Formula & Symmetry & System & Functional & Remark & Result \\
\hline
CaPdZn2Si & Imm2 & - & r2SCAN & - & ρλ figure of merit along the worst transport axis 12.4 ×10⁻¹⁶ Ω m² \\
TiMnRhSn & F-43m & neutral Sn vacancy, 32-atom cell, from the pure elements & PBEsol & - & energy of formation 4.1 eV \\
TcMn$_4$Os$_3$ & P$\bar{6}$m2, no. 187 & double counting: fixed, kelvin: 600 & PBEsol+DMFT at 600 K with a fixed double counting & - & magnetic-ion share of the DMFT DOS at the gap edge where that share is smaller (0 if gapless or if a wide band sets the gap) 0.00 % \\
Sr$_2$CdSb$_2$ & Cmc2$_1$, no. 36 & +1% uniaxial strain along [001], other dimensions held & AM05 & - & strain energy 0.217 meV/atom; uniaxial stress σ (positive in tension) 0.330 GPa \\
barium metaantimonate & P$\bar{3}$1m, no. 162 & K at the Ba position (K$_{Ba}$) & r2SCAN with HSE06 band edges & further charges may be stable & ZPL position for electron capture by a center of charge 0 3.55 eV; reorganization energy for electron capture by the q = 0 defect 1.23 eV; mean energy of the phonons coupled to electron capture by a center of charge 0 55 meV; lower-bound estimate of the Huang–Rhys parameter S for electron trapping in charge state 0 22.3; classical barrier for nonradiative electron capture in the 0 charge state 1.09 eV; peak photon energy emitted if electron capture by the 0 charge state is radiative 2.32 eV \\
BaMg$_2$In$_2$ & I4/mmm, no. 139 & - & r2SCAN & - & Ba 5d partial density of states at the Fermi level per eV per Ba atom 0.51; In 5s partial density of states at the Fermi level per eV per In atom 0.037; In 5p partial density of states at the Fermi level per eV per In atom 0.69 \\
Be$_3$Mn$_4$Si$_3$O$_{12}$Se & P$\bar{4}$3n, no. 218 & - & r2SCAN+U & - & rms atomic displacement of beryllium per Cartesian direction at 298 K 0.078 Å; rms atomic displacement of manganese per Cartesian direction at 298 K 0.088 Å; rms atomic displacement of silicon per Cartesian direction at 298 K 0.067 Å; rms atomic displacement of oxygen per Cartesian direction at 298 K 0.086 Å; rms atomic displacement of selenium per Cartesian direction at 298 K 0.094 Å \\
Sc$_2$Te$_2$S & R$\bar{3}$m, no. 166 & - & rVV10 & - & E$_{form}$ -1.4 eV per atom \\
CoNi$_2$Ga$_4$ & I4/mmm, no. 139 & - & r2SCAN & - & m(Co) 1.07 μB; m(Ni) 0.07 μB \\
Na$_3$Ba$_2$Th$_3$F$_{18}$ & Im$\bar{3}$m, no. 229 & neutral Th vacancy (V$_{Th}$), Th-rich & r2SCAN & - & energy of formation 3.0 eV \\
Np(HF$_2$)F$_4$ & C2/m, no. 12 & - & r2SCAN+rVV10 & - & saturation magnetisation μ_0M_s 0.22 T \\
Nb$_6$MoCo & Pmmm, no. 47 & - & mBEEF & - & D(E) averaged from about 0.2 eV below to about 0.2 eV above E$_F$ 0.749 states/eV per atom \\
Ta$_2$Nb$_5$ & I4/mmm, no. 139 & - & r2SCAN & - & N(E$_F$) with SOC 1.33 per eV per atom; cohesive energy with SOC 6.69 eV per atom \\
MnCoCuGe$_2$ & Pmma, no. 51 & (101) surface & r2SCAN & - & γ$_{surf}$ 1.5 J m-2 \\
Ni3Cu & R-3m & - & r2SCAN & - & interband ε$_2$ at 3 eV 10; interband ε$_2$ at 5 eV 5.7 \\
BaCu2Sb2 & P4/nmm & (100) surface, 9.3 Å film & LDA & - & D(E) averaged from about 0.2 eV below to about 0.2 eV above E$_F$ 0.441 states/eV per atom \\
TaNiB & P$\bar{6}$2m, no. 189 & - & r2SCAN & - & magnetization M 0.0 Bohr magnetons per atom \\
PrIn₂Cl₅ & Pnma, No. 62 & - & r2SCAN+rVV10 & - & rms atomic displacement of praseodymium per Cartesian direction at 0 K 0.040 Å; rms atomic displacement of indium per Cartesian direction at 0 K 0.058 Å; rms atomic displacement of chlorine per Cartesian direction at 0 K 0.065 Å \\
monoclinic double perovskite barium neodymium niobate & C2/m, no. 12 & - & r2SCAN & - & average electron effective mass 0.75 m₀ \\
Cu2InAlTe2Se2 & P1 & - & PBEsol & - & E$_{form}$ -0.4 eV per atom \\
CoPdGeSi$_3$ & R3m, no. 160 & - & r2SCAN & - & bulk modulus B$_0$ 146 GPa \\
Ta(110)–ZnO(10$\bar{1}$0) interface & - & - & r2SCAN+rVV10 & - & interfacial distance 1.92 Å \\
NdBi2O4Br & P4/mmm & - & r2SCAN & - & ε$_{inf}$ 5.46; ionic part of the relative permittivity 23.3; index of refraction (n) 2.34; optical birefringence 0.192; reflectivity below the band gap 0.160; α$_e$ 20.7 Å³ per formula unit \\
YbBi$_2$ & Cmcm, no. 63 & - & r2SCAN+rVV10 & - & ⟨V$_{Bader}$⟩(Yb) 18.4 Å^3; ⟨V$_{Bader}$⟩(Bi) 34.7 Å^3 \\
magnesium metastannate & Pbca, no. 61 & - & HSE06 & - & calculated direct gap E$_g$^dir 3.18 eV \\
Fr$_2$AsOClF$_4$ & I4mm, no. 107 & - & HSE06+BSE & - & binding energy of the lowest Q = 0 exciton 2.770 eV \\
Sc$_2$NiPt & Fm$\bar{3}$m, no. 225 & - & r2SCAN & - & bare intraband plasma frequency ħω_p 6.09 eV; lowest-energy plasmon 11.95 eV; plasmonic quality factor −ε$_1$/ε$_2$ at 633 nm 0.40; solar absorptance of an opaque sample 39 %; luminous transmittance of a 10 nm thick film 52 %; average interband ε₂ between 800 and 2500 nm 15 \\
Cs$_2$SrF$_4$ & I4/mmm, no. 139 & +1% biaxial strain in the (001) plane & r2SCAN & - & mean atomic volume 24 Å3/atom \\
Ni$_5$Pd$_4$ & I4/mmm, no. 139 & - & r2SCAN & - & principal EFG component V$_{zz}$ at the Pd site 0.10 ×10²¹ V/m²; (V$_{xx}$ − V$_{yy}$)/V$_{zz}$ at the Pd site 0.99; Pd quadrupolar coupling magnitude 1.62 MHz; highest NQR transition frequency for Pd 0.429 MHz \\
Pd2SnF12 & R-3 & (0001) surface & r2SCAN & - & γ$_{surf}$ 0.0 J m-2 \\
YAgAu & P4/mmm, no. 123 & - & r2SCAN & - & G 35.5 GPa; modulus of elasticity 94.7 GPa; Poisson's ratio (μ) 0.33; ρ 10.4 g/cm³; bulk modulus (K) 93.7 GPa; universal anisotropy 0.99 \\
Y$_6$CP$_2$Se$_3$ & C2/m, no. 12 & - & r2SCAN & - & plasma energy ħω_p 3.72 eV; square root of the mean-square Fermi velocity 6.31 ×10⁵ m/s; ρ$_0$ × λ 23.3 ×10⁻¹⁶ Ω m²; minimum plasma energy ħω_p 3.20 eV; highest plasma frequency ω$_p$ in any direction 4.11 eV; ρλ along the most favorable axis 19.5 ×10⁻¹⁶ Ω m² \\